DFT results

Q: What does DFT (r2SCAN) give for ordered Sn0.4Ge0.6S0.4Se0.6 in R3m, No. 160 (at 0.5 GPa)?
A: The wavenumber of the lowest-lying optical phonon at the Brillouin zone centre (negative if imaginary) is 35.33 1/cm.

Q: What does DFT (r2SCAN) give for CsVS3 in C2221?
A: The wavenumber of the lowest-lying optical phonon at the Brillouin zone centre (negative if imaginary) is -84.29 1/cm.

Q: What does PET-OMAD-S (machine-learned potential) give for ZrIn2Ga in I4/mmm, No. 139?
A: The wavenumber of the lowest-lying optical phonon at the Brillouin zone centre (negative if imaginary) is 86.47 1/cm.

Task: estimate the DFT-PBEsol result for Al3BP3N in Pmm2, No. 25.
Answer: wavenumber of the lowest-lying optical phonon at the Brillouin zone centre (negative if imaginary) -563.2 1/cm

Task: estimate the hybrid DFT (HSE06) result for BaMnZnF6 in P312, No. 149.
Answer: wavenumber of the lowest-lying optical phonon at the Brillouin zone centre (negative if imaginary) 72.75 1/cm

Task: estimate the r²SCAN+D3(BJ) result for BCl in P4_2/nmc, No. 137.
Answer: wavenumber of the lowest-lying optical phonon at the Brillouin zone centre (negative if imaginary) 34.85 1/cm

Q: What does optB88-vdW give for A7 Sb ([1-100], [0001] shear strain component = +2.25%)?
A: The wavenumber of the lowest-lying optical phonon at the Brillouin zone centre (negative if imaginary) is 103.0 1/cm.

Measurements on unstrained MgSiO3 (enstatite, Pbca) find a thermal conductivity of 4.47 W/(m K) (293 K).
Task: estimate the DFT-PBEsol result for post-perovskite MgSiO3 (+1% [010] uniaxial strain).
Answer: wavenumber of the lowest-lying optical phonon at the Brillouin zone centre (negative if imaginary) 200.6 1/cm, lattice thermal conductivity (κxx + κyy + κzz)/3 at 300 K 15.56 W/m·K and directionally averaged lattice thermal conductivity at 300 K without isotope scattering 15.80 W/m·K